self-consistent phonons (a learned potential corrected by r²SCAN, on DFT's structure as the potential relaxed it when warm) gives Ge13Si4 (space group #227) (temperature: 300) a SCPH phonon entropy S_ph(300 K) from an ML potential with an r²SCAN correction of 483 J/(mol K), a minimum T with no imaginary phonon modes (SCPH + r²SCAN-corrected MLIP) of 0.0 K and an anharmonicity measure σ^A at room temperature without zero-point motion (SCPH, r2SCAN-corrected potential) of 0.15.
self-consistent phonons (a learned potential corrected by r²SCAN+rVV10, on DFT's structure as the potential relaxed it when warm) predicts that Pd2Au3In3 (space group P-62m) (temperature: 300) has a SCPH phonon entropy S_ph(300 K) from an ML potential with an r²SCAN correction of 365.6 J/(mol K), a minimum T with no imaginary phonon modes (SCPH + r²SCAN-corrected MLIP) of 0.0 K and an anharmonicity measure σ^A at room temperature without zero-point motion (SCPH, r2SCAN-corrected potential) of 0.33.
self-consistent phonons (a learned potential corrected by r²SCAN, on DFT's structure as the potential relaxed it when warm) predicts that titanium monoxide (TiO) (space group #189) (temperature: 300) has a SCPH phonon entropy S_ph(300 K) from an ML potential with an r²SCAN correction of 29.0 J/(mol K), a minimum T with no imaginary phonon modes (SCPH + r²SCAN-corrected MLIP) of 0.0 K and an anharmonicity measure σ^A at room temperature without zero-point motion (SCPH, r2SCAN-corrected potential) of 0.15. In experiments on TiO (α), the standard entropy is 35 J/(mol K) (298 K).
self-consistent phonons (a learned potential corrected by r²SCAN, on DFT's structure as the potential relaxed it when warm) gives Sc5Sb4S (space group I4/mmm) (temperature: 300) a SCPH phonon entropy S_ph(300 K) from an ML potential with an r²SCAN correction of 352 J/(mol K), a minimum T with no imaginary phonon modes (SCPH + r²SCAN-corrected MLIP) of 0.0 K and an anharmonicity measure σ^A at room temperature without zero-point motion (SCPH, r2SCAN-corrected potential) of 0.24.